crystal; space group; theory; result
BeHgTe2; I-42d; r²SCAN+rVV10; "basal-plane hole effective mass 0.51 m₀; hole effective mass along the c axis 0.49 m₀"
AsOF; Pna21; r²SCAN+rVV10; "hole effective mass along the c axis 0.98 m₀; hole mass along the a-axis 2.5 m₀; hole effective mass along the b axis 4.7 m₀"
CuNaK4As2; P63/mmc; r²SCAN+rVV10; "basal-plane hole effective mass 2.3 m₀; hole effective mass along the c axis 14 m₀"
ordered SrTe0.25Se0.75; P2/c; r²SCAN+rVV10; "hole band mass in a direction inclined at 5° to [001] 0.63 m₀; hole effective mass at 5° from the a* axis 0.92 m₀; hole effective mass along the b axis 1.0 m₀"
ZrAu2RbCsTe4; P2; r²SCAN+rVV10; "hole mass 2° off the ab-plane normal 0.47 m₀; m_h* (2° from a) 1.2 m₀; hole effective mass along the b axis 2.5 m₀"
C5H9N5S; P21/c; r²SCAN+rVV10; "hole band mass in a direction inclined at 14° to [001] 2.8 m₀; hole effective mass along the b axis 7.4 m₀; hole effective mass at 14° from the a* axis 14 m₀"
TcK2F6; P42/mnm; r²SCAN; basal-plane hole effective mass 34 m₀
C2N3S3; P21/c; r²SCAN+rVV10; "hole effective mass along the b axis 7.2 m₀; hole effective mass along the c axis 15 m₀; m_h* (⊥ bc plane) 37 m₀"
RhCa2SrO5; Immm; r²SCAN; "hole effective mass along the b axis 4.8 m₀; hole mass along the a-axis 5.6 m₀"
MoZrPaO6; P-31c; r²SCAN+U; basal-plane hole effective mass 3.2 m₀
chalcopyrite AlCuTe2; -; r²SCAN+rVV10; "basal-plane hole effective mass 0.58 m₀; hole effective mass along the c axis 0.53 m₀"
CuLa2SbS5; Cmc21; r²SCAN; "hole effective mass along the c axis 0.74 m₀; hole effective mass along the b axis 1.2 m₀; hole mass along the a-axis 1.9 m₀"
LiPb2IO6; C2/m; r²SCAN; "hole effective mass along the b axis 1.4 m₀; hole effective mass at 12° from the a* axis 1.5 m₀; hole band mass in a direction inclined at 12° to [001] 2.8 m₀"
FrV2SbO8; P-3; r²SCAN; "basal-plane hole effective mass 9.7 m₀; hole effective mass along the c axis 7.2 m₀"
TiCaLi2O4; I-42m; r²SCAN; "basal-plane hole effective mass 5.3 m₀; hole effective mass along the c axis 2.5 m₀"
Ca2Cs3F7; I4/mmm; r²SCAN; basal-plane hole effective mass 3.0 m₀